{"formula": "CaBeS2", "sg": "I-42d", "xc": "HSE06", "unit cell volume (16 atoms) [Å³]": 302.6}
{"formula": "TiHfSr2O6", "sg": "I4/m, #87", "xc": "PBEsol", "unit cell volume [Å³]": 253.9, "number of formula units Z": 2}
{"formula": "D03 triiron aluminide", "xc": "MEAM (force field)", "unit-cell volume (16 atoms) [Å³]": 190.9, "volume per atom [Å³]": 11.93}
{"formula": "BeNaAs", "sg": "P6_3/mmc, #194", "xc": "r2SCAN+rVV10", "cell volume [Å³]": 110.6, "number of formula units Z": 2}
{"formula": "UK7S6", "sg": "R3, #146", "xc": "r2SCAN+rVV10", "unit cell volume (hexagonal axes) [Å³]": 1276, "number of atoms in the cell": 42}
{"formula": "In3ICl2", "sg": "P21/m", "xc": "r2SCAN+rVV10", "unit-cell volume [Å³]": 366.7, "number of atoms in the cell": 12}
{"formula": "MgSr2H6", "sg": "P-3m1, #164", "xc": "SCAN", "volume of the conventional unit cell (Z = 1) [Å³]": 108.0, "volume per atom [Å³]": 12.00}
{"formula": "molybdenum", "xc": "PBEsol", "unit cell volume (2 atoms) [Å³]": 30.73}
{"formula": "Ta2NbHfGe2", "sg": "Cmcm, #63", "xc": "r²SCAN", "unit cell volume [Å³]": 425.8, "number of atoms in the cell": 24, "volume per atom [Å³]": 17.74}
{"formula": "Mn9ZrO15", "sg": "Cm, #8", "xc": "PBE+U", "unit cell volume (50 atoms) [Å³]": 553.5, "volume per atom [Å³]": 11.07}
{"formula": "aluminum fluoride oxide", "sg": "Pnma, #62", "xc": "HSE06", "volume of the unit cell (12 atoms) [Å³]": 121.2}
{"formula": "In2Ni2Ca", "sg": "C2/m, #12", "xc": "PBEsol", "cell volume (10 atoms) [Å³]": 195.9, "volume per atom [Å³]": 19.59}
{"formula": "ZnPbSeTe", "sg": "R3m, #160", "xc": "PBE", "conventional cell volume (hexagonal axes) [Å³]": 364.5, "number of atoms in the cell": 12}
{"formula": "K2PtH6", "sg": "Fm-3m", "xc": "TPSS", "cell volume V [Å³]": 555.5, "number of formula units Z": 4}
{"formula": "Ge3SnSi4", "sg": "Cm, #8", "xc": "SevenNet-l3i5 (machine-learned potential)", "unit cell volume [Å³]": 370.3, "number of formula units Z": 2}
{"formula": "CdZn5SSe5", "sg": "Cm", "xc": "PBEsol", "volume of the unit cell (Z = 2) [Å³]": 544.5}
{"formula": "Au2CaBaAs2", "sg": "Pnnm, #58", "xc": "r²SCAN", "unit cell volume [Å³]": 301.3, "number of formula units Z": 2}
{"formula": "ReMgSr2O6", "sg": "Fm-3m, #225", "xc": "PBE", "cell volume V (40 atoms) [Å³]": 503.8, "volume per atom [Å³]": 12.60}
{"formula": "Mg2CuO2Cl2", "sg": "I4/mmm", "xc": "PBEsol", "unit-cell volume (Z = 2) [Å³]": 205.8}
{"formula": "chalcopyrite LiInSe2", "sg": "I-42d", "xc": "PBEsol", "unit cell volume (16 atoms) [Å³]": 413.5}
{"formula": "LuMoN3", "sg": "Ama2", "xc": "PBEsol", "unit-cell volume (Z = 4) [Å³]": 275.6}
{"formula": "SnPdMgLi", "sg": "F-43m, #216", "xc": "LDA", "unit cell volume (16 atoms) [Å³]": 256.3}
{"formula": "GeSSe", "sg": "I2_12_12_1, #24", "xc": "PBEsol", "unit cell volume (12 atoms) [Å³]": 302.4, "volume per atom [Å³]": 25.20}
{"formula": "SnAgSb3Te3", "sg": "R3m, #160", "xc": "LDA", "cell volume (hexagonal axes, Z = 3) [Å³]": 662.2}